Simulation summary

When amorphous As₅Se₇₀Te₂₅ is calculated with r2SCAN+rVV10 (remark: a learned potential made the glass), the vibrational specific heat (harmonic, T = 500 K) is 0.270 J g⁻¹ K⁻¹ and the vibrational specific heat (harmonic, T = 600 K) is 0.271 J g⁻¹ K⁻¹.

We ran DFT (r2SCAN) on Co3Ir (space group Imm2) and found that its reflectivity for light of wavelength 450 nm is 68 %, its reflectivity for light of wavelength 550 nm is 66 %, its reflectivity for light of wavelength 633 nm is 68 % and its reflectivity for light of wavelength 650 nm is 68 %.

When Nd6 S17 Si4 (space group P-1) is calculated with DFT (r2SCAN), the shear modulus G is 18.8 GPa, the E-modulus is 50.2 GPa, the Poisson ratio (ν) is 0.34, the calculated density is 4.00 g/cm^3, the bulk modulus is 51.3 GPa and the elastic anisotropy (universal index) is 1.3. Experimentally, it has a density of 4.104 g/cm³ (triclinic, calculated from X-ray cell).

When the Pr_Cd defect in Cd4 S2 Se1 Te1 (space group I-42m) (in the growth that favours it most) is calculated with r2SCAN+rVV10 with HSE06 band edges, the formation energy at the VBM for charge state +1 is 0.05 eV and the formation energy at the VBM for charge state 0 is 1.62 eV.

When Al1 Mg4 Pd1 (space group I422) is calculated with DFT (r2SCAN), the lightness in the CIE L*a*b* color space is 89, the CIELAB a* is 1, the colour coordinate b* is 3 and the C*ab is 3.

We ran DFT (r2SCAN) on Mg2SnGeN4 (space group Pmn21) and found that its spontaneous polarization is 120 μC cm⁻², its upper bound on the polarization switching barrier is 152 meV atom⁻¹, its upper limit on the depth of the polar energy well is 152 meV atom⁻¹, its upper limit on the intrinsic ferroelectric switching field Esw is 33.7 MV/cm and its excess energy of the non-polar reference phase over the polar crystal is 152 meV atom⁻¹.

When Mn₂As (dimanganese arsenide) (space group P4/nmm) is calculated with DFT (PBEsol), the resistivity at 300 K with current parallel to a is 130 μΩ cm and the resistivity ρc at T = 300 K is 420 μΩ cm.

We ran DFT (PBEsol) on Ba4 Cu1 Na1 O6 (space group C2/m) and found that its mean atomic volume is 17.2 A^3/atom.

We ran DFT (r2SCAN) on P6 Y5 Zr1 (space group C2/m) and found that its avg. Bader vol. (Y) is 14.8 Å³, its avg. Bader vol. (Zr) is 14.2 Å³ and its avg. Bader vol. (P) is 29.3 Å³.

When Y2ZrIn (space group P4/mmm) is calculated with DFT (r2SCAN), the unscreened free-electron (Drude) plasma energy is 2.26 eV, the lowest bare plasma energy over all polarisations is 2.03 eV, the position of the lowest plasmon resonance is 13.27 eV, the Q_LSP (−ε′/ε″) at 633 nm is 0.24, the absorptance averaged over the solar spectrum in the opaque limit is 44 % and the fraction of daylight transmitted by a 10-nm-thick film is 29 %.

When As2 Se4 Sr1 (space group P1) is calculated with PET-OMAD-S (machine-learned potential), the modulus of rigidity (Hill average) is 8.09 GPa, the modulus of elasticity (Hill average) is 21.53 GPa, the ω_max(Γ) of the simulation cell is 267.9 cm^-1, the Poisson's ratio (Voigt–Reuss–Hill average) is 0.330, the isotropic aggregate VP is 2.612 km/s and the polycrystalline transverse sound velocity is 1.316 km/s.

We ran DFT (r2SCAN) on Cu7 Pd2 (space group P-31m) and found that its formation energy per atom is -0.04 eV/atom.

We ran DFT (r2SCAN) on Hf1 Ir1 Zn11 (space group C2/m) and found that its average net Bader charge per Hf atom is 1.55 e, its average net Bader charge per Ir atom is -1.36 e and its average net Bader charge per Zn atom is -0.02 e.

When amorphous Zr65Ni35 is calculated with DFT (r2SCAN) (remark: a learned potential made the glass; this method failed its lab check), the overall thermal conductivity λ at 300 K is 5.11 W/(m K), the κe at 300 K is 4.49 W/(m K) and the phonon thermal conductivity at 300 K is 0.62 W/(m K).

When Cr1 Ga1 Mg1 S4 (space group Imma) is calculated with hybrid DFT (HSE06), the calculated energy gap is 2.28 eV.

We ran r2SCAN+rVV10 on Al3 Cu1 Ni2 (space group Cmmm) and found that its formation energy per atom is -0.54 eV/atom.

When Cr1 Ge1 Nb1 O6 (space group P4₂nm) is calculated with r2SCAN+U, the EFG Vzz (Cr) is 0.61 ×10²¹ V/m², the η of the EFG at Cr is 0.58, the magnitude of the Cr quadrupole coupling constant is 2.20 MHz, the frequency of the uppermost Cr NQR line is 1.16 MHz, the EFG Vzz (Ge) is 2.88 ×10²¹ V/m² and the η of the EFG at Ge is 0.74.

When Ba1 O4 Sr1 (space group C2) (on the lattice of SrCaO4) is calculated with r2SCAN+D3(BJ)-ATM (remark: doubtful: this method may have relaxed the cell to another structure than the given one), the lowest q = 0 optical phonon frequency ν_opt (minus sign if imaginary) is 65.62 cm^-1 and the ⟨ε∞⟩ is 3.450.

When Ba8 O18 Pt4 Sc3 (space group Pm-3m) is calculated with DFT (r2SCAN), the calculated band gap with SOC is 0.00 eV.

We ran r2SCAN+rVV10 on Hg4 S3 Se1 (space group Pmn2₁) and found that its calculated density is 7.68 g/cm^3, its energy above the convex hull of competing phases is 42 meV atom⁻¹ and its cohesive energy is 2.07 eV/atom.

We ran r2SCAN+rVV10 on the cubic Nb₃Ge(100)/X₁-La₂SiO₅(100) interface and found that its shortest interfacial contact distance is 2.11 angstrom and its interface dipole potential is 2.00 eV.

When hole transport in bixbyite yttrium oxide is calculated with HSE06+SOC, the absolute Seebeck coefficient S(T = 900 K) at doping level N = 1e+18 cm⁻³ is 836 uV/K, the absolute Seebeck coefficient S(T = 900 K) at doping level N = 1e+19 cm⁻³ is 638 uV/K, the absolute Seebeck coefficient S(T = 900 K) at doping level N = 1e+20 cm⁻³ is 439 uV/K and the absolute Seebeck coefficient S(T = 900 K) at doping level N = 1e+21 cm⁻³ is 241 uV/K.

When La2Cu4InGe3 (space group P-4m2) is calculated with DFT (r2SCAN), the lightness in the CIE L*a*b* color space is 76, the CIELAB a* is -1, the colour coordinate b* is 3 and the C*ab is 3.

We ran r2SCAN+rVV10 on CsMgPuS3 (space group Cmcm) and found that its DOS effective mass md* of the conduction band is 20 m₀, its effective density of states in the conduction band at 300 K is 2.3e+21 per cm³, its E(next same-spin CB) − E(lowest CB) is 0.00 eV, its valence-band density-of-states effective mass is 27 m₀, its hole effective density of states (Nv) at 300 K is 3.6e+21 per cm³ and its energy offset ΔE to the next same-spin valence band is 0.00 eV.